Calculated properties

* CaRu4Si2 (space group #65): r2SCAN meta-GGA product of resistivity and electron mean free path along the least favourable axis 95.3 ×10⁻¹⁶ Ω m²
* NiRhP (space group #189): r2SCAN meta-GGA product of resistivity and electron mean free path along the least favourable axis 18.6 ×10⁻¹⁶ Ω m²
* Ti3Rh2 (space group #123): r2SCAN meta-GGA product of resistivity and electron mean free path along the least favourable axis 25.0 ×10⁻¹⁶ Ω m²
* AgIn4F12 (space group #139): r2SCAN meta-GGA product of resistivity and electron mean free path along the least favourable axis 55.2 ×10⁻¹⁶ Ω m²
* La3Au9In2 (space group #71): r2SCAN meta-GGA product of resistivity and electron mean free path along the least favourable axis 25.1 ×10⁻¹⁶ Ω m²
* Ba3Mg3Ag8 (space group Immm): r2SCAN meta-GGA product of resistivity and electron mean free path along the least favourable axis 28.7 ×10⁻¹⁶ Ω m²
* La3YCo2 (space group #12): r2SCAN meta-GGA product of resistivity and electron mean free path along the least favourable axis 30.8 ×10⁻¹⁶ Ω m², current spin polarisation P 15 %
* MgPd6Sb2 (space group P-62m): r2SCAN meta-GGA product of resistivity and electron mean free path along the least favourable axis 20.5 ×10⁻¹⁶ Ω m²
* Hf3ZnN (space group #12): r2SCAN meta-GGA product of resistivity and electron mean free path along the least favourable axis 50.5 ×10⁻¹⁶ Ω m²
* HfFeAl (space group #74): r2SCAN meta-GGA product of resistivity and electron mean free path along the least favourable axis 22.1 ×10⁻¹⁶ Ω m², current spin polarisation P 16 %
* Ag3Au2Zn4 (space group #12): r2SCAN meta-GGA product of resistivity and electron mean free path along the least favourable axis 10.9 ×10⁻¹⁶ Ω m²
* Sc3Cu4Ge4 (space group Immm): r2SCAN meta-GGA product of resistivity and electron mean free path along the least favourable axis 50.3 ×10⁻¹⁶ Ω m²
* Y4AlN3 (space group #194): r2SCAN meta-GGA product of resistivity and electron mean free path along the least favourable axis 220 ×10⁻¹⁶ Ω m²
* SrAgGa2 (space group #63): r2SCAN meta-GGA product of resistivity and electron mean free path along the least favourable axis 22.0 ×10⁻¹⁶ Ω m²
* Sc2HfNi4Ge4 (space group Immm): r2SCAN meta-GGA product of resistivity and electron mean free path along the least favourable axis 27.3 ×10⁻¹⁶ Ω m²
* Pd6Ge2As (space group #189): r2SCAN meta-GGA product of resistivity and electron mean free path along the least favourable axis 26.2 ×10⁻¹⁶ Ω m²
* Ag2ZnAl (space group #10): r2SCAN meta-GGA product of resistivity and electron mean free path along the least favourable axis 10.7 ×10⁻¹⁶ Ω m²
* Tm3Co2Ge4 (space group #12): r2SCAN meta-GGA product of resistivity and electron mean free path along the least favourable axis 44.1 ×10⁻¹⁶ Ω m²
* CoPd4Pt5 (space group #123): r2SCAN meta-GGA product of resistivity and electron mean free path along the least favourable axis 11.1 ×10⁻¹⁶ Ω m², current spin polarisation P 15 %
* Y2Ni4GeSi3 (space group #115): r2SCAN meta-GGA product of resistivity and electron mean free path along the least favourable axis 17.7 ×10⁻¹⁶ Ω m²
* La2Mg2Ru (space group #15): r2SCAN meta-GGA product of resistivity and electron mean free path along the least favourable axis 30.6 ×10⁻¹⁶ Ω m²
* V2MnFeIr2Al2 (space group #115): r2SCAN meta-GGA product of resistivity and electron mean free path along the least favourable axis 48.3 ×10⁻¹⁶ Ω m²
* MgAg (space group Pnma): r2SCAN meta-GGA product of resistivity and electron mean free path along the least favourable axis 13.6 ×10⁻¹⁶ Ω m²
* CoIrAl2 (space group #123): r2SCAN meta-GGA product of resistivity and electron mean free path along the least favourable axis 26.2 ×10⁻¹⁶ Ω m²
* La3Pd4In7 (space group C2/m): r2SCAN meta-GGA product of resistivity and electron mean free path along the least favourable axis 35.7 ×10⁻¹⁶ Ω m²
* TiSeS (space group #10): r2SCAN+rVV10 product of resistivity and electron mean free path along the least favourable axis 500 ×10⁻¹⁶ Ω m²
* Ti3Ni7 (space group #12): r2SCAN meta-GGA product of resistivity and electron mean free path along the least favourable axis 63.5 ×10⁻¹⁶ Ω m²
* SrCaPd4Ge2 (space group #187): r2SCAN meta-GGA product of resistivity and electron mean free path along the least favourable axis 39.2 ×10⁻¹⁶ Ω m²
* SrCa2Pd2 (space group #127): r2SCAN meta-GGA product of resistivity and electron mean free path along the least favourable axis 53.9 ×10⁻¹⁶ Ω m²
* Sc2Pd2In (space group Immm): r2SCAN meta-GGA product of resistivity and electron mean free path along the least favourable axis 42.5 ×10⁻¹⁶ Ω m²
* Zr4Zn3 (space group #139): r2SCAN meta-GGA product of resistivity and electron mean free path along the least favourable axis 37.4 ×10⁻¹⁶ Ω m², current spin polarisation P 2 %
* BaPdSi4 (space group C2/m): r2SCAN meta-GGA product of resistivity and electron mean free path along the least favourable axis 101 ×10⁻¹⁶ Ω m²